Simulation summary

Al4Au3PdSr2 in P-4m2 | r2SCAN meta-GGA | states at Fermi level with spin-orbit coupling 0.45 per eV per atom
Ta3Au in P4/mmm | r2SCAN meta-GGA | formation energy -0.04 eV per atom
Ba3SrSn2O6 in P-3m1 | r2SCAN meta-GGA | energy above hull 14 meV/atom | cohesive energy 5.09 eV/atom | density 5.75 g/cm³ | formation energy with spin-orbit coupling -2.469 eV/atom
Pd3Y2Zn in P4/mmm, +1% isotropic strain within the (001) plane | DFT (PBEsol) (remark: doubtful: the k-mesh, or the interpolation on it, may be too coarse) | density of states within about 0.2 eV of the Fermi level 0.496 states/eV per atom | energy relative to the unstrained cell 1.728 meV/atom | mean in-plane stress, positive in tension 1.693 GPa
V2UK3Se6 in C2/m | r²SCAN+rVV10 | site moments (U) 1.91 μB | site moments (V) 2.33 μB
AuAgTeSe3 in P21/m, n-type conduction | r²SCAN + spin-orbit coupling (remark: The undoped crystal's own electrons and holes change the coefficient by 10 μV/K or more up to 10¹⁹ per cm³ at 300 K, up to 10²⁰ at 600 K and up to 10²⁰ at 900 K, and the second set's often at heavier doping and lower temperature too. Those values, of which some even have their sign reversed, hang on the overlap, and on giving electrons and holes the same relaxation time. r2SCAN can close a real gap. HSE06 gives these bands a gap of 0.28 eV) | highest power factor over relaxation time (300 K) 8.7 ×10¹⁰ W/(m K² s) | highest power factor over relaxation time (600 K) 25 ×10¹⁰ W/(m K² s) | highest power factor over relaxation time (900 K) 38 ×10¹⁰ W/(m K² s)
InAgGeTe4 in I-4, indium-site tin, in the growth environment that most promotes this defect | r²SCAN+rVV10 with HSE06 band edges | formation energy with Fermi level in mid gap 0.43 eV
CsAgF6 in R-3m, at 1.5 GPa | r2SCAN meta-GGA | lattice constant a 7.793 Å | lattice constant c 7.721 Å | density 4.352 g/cm³ | mean distance to the nearest neighbour 2.024 Å | mean distance from the Cs site to its 12 nearest neighbours 3.061 Å
Al2Sr3As4 in C2/c, aluminum-site nickel, 1-in-8 replacement | r²SCAN+rVV10 (remark: doubtful: it includes the strain energy of another functional's geometry) | substitution energy 2.20 eV
Nb2Ru3Sn2 in R3m | HSE06 + spin-orbit coupling | undoped conductivity over relaxation time (600 K) 0.011 ×10¹⁸ per Ω m s | undoped conductivity over relaxation time (900 K) 0.18 ×10¹⁸ per Ω m s
Al3Sc5 in C2/m | r2SCAN meta-GGA | density 2.90 g/cm³ | energy above competing phases 54 meV/atom | cohesive energy 4.21 eV/atom | states at Fermi level 1.04 per eV per atom
Y4Si3 in I-43d, (310) facet | r2SCAN meta-GGA | surface energy 1.37 J/m²